Simulation summary

Na2CePrS4 (P2/m) was studied in r²SCAN, where its minimum cerium–sulfur bond distance d_min equals 2.87 Å, its minimum praseodymium–sulfur bond distance d_min equals 2.87 Å and its minimum sodium–sulfur bond distance d_min equals 2.97 Å.
Within r²SCAN, Hf2ZrSb (Cmcm) is found to have a minimum zirconium–antimony bond distance d_min of 2.90 Å and a Hf–Hf nearest-neighbor distance of 2.97 Å.
Within r²SCAN, HfCu2Ag (Fm-3m) is found to have a minimum copper–silver bond distance d_min of 2.70 Å and a minimum hafnium–copper bond distance d_min of 2.70 Å.
Ti5Pd4Cu (Pmmm) was studied in r²SCAN, where its Ti–Ti nearest-neighbor distance equals 2.62 Å, its minimum titanium–copper bond distance d_min equals 2.72 Å, its minimum palladium–copper bond distance d_min equals 2.73 Å and its minimum titanium–palladium bond distance d_min equals 2.77 Å.
Within r2SCAN+rVV10, IrPdSb6 (C2/m) is found to have a minimum iridium–antimony bond distance d_min of 2.63 Å and a minimum palladium–antimony bond distance d_min of 2.67 Å.
C11H11ClN2Sn (P-1) was studied in r2SCAN+rVV10, where its minimum hydrogen–carbon bond distance d_min equals 1.08 Å, its minimum nitrogen–carbon bond distance d_min equals 1.34 Å, its C–C nearest-neighbor distance equals 1.38 Å, its minimum nitrogen–tin bond distance d_min equals 2.17 Å and its minimum tin–chlorine bond distance d_min equals 2.51 Å.
BiCuNpO6 (P-31c) was studied in r²SCAN, where its minimum copper–oxygen bond distance d_min equals 2.01 Å, its minimum neptunium–oxygen bond distance d_min equals 2.06 Å and its minimum bismuth–oxygen bond distance d_min equals 2.35 Å.
Within r²SCAN, Ba3In4Ge2 (C2/m) is found to have a minimum indium–germanium bond distance d_min of 2.70 Å, a minimum barium–indium bond distance d_min of 3.51 Å and a minimum barium–germanium bond distance d_min of 3.55 Å.
LiSr3Bi2H (Pnma) was studied in r2SCAN+rVV10, where its minimum lithium–hydrogen bond distance d_min equals 2.14 Å, its minimum strontium–hydrogen bond distance d_min equals 2.57 Å and its minimum lithium–bismuth bond distance d_min equals 2.85 Å.
Within r2SCAN+rVV10, FrK2Ag3P2 (R-3m) is found to have a minimum silver–phosphorus bond distance d_min of 2.45 Å, a minimum potassium–phosphorus bond distance d_min of 3.36 Å and a minimum francium–potassium bond distance d_min of 3.80 Å.
La2AgIn (Pmm2) was studied in r²SCAN, where its minimum silver–indium bond distance d_min equals 3.27 Å, its minimum lanthanum–silver bond distance d_min equals 3.28 Å and its minimum lanthanum–indium bond distance d_min equals 3.33 Å.
RbKPu2Cl8 (P2/m) was studied in r2SCAN+rVV10, where its minimum plutonium–chlorine bond distance d_min equals 2.65 Å, its minimum potassium–chlorine bond distance d_min equals 3.06 Å and its minimum rubidium–chlorine bond distance d_min equals 3.17 Å.